Crystal & Space group & Functional & Room-temperature resistivity [μΩ cm] \\
\hline
MgHf4InC2 & P-6m2 & DFT (PBEsol) & 20 \\